DFT results

Calculations on Cs2TlWF6 (Fm-3m) with r2SCAN+U yield a volume per atom of 21.0 Å3/atom.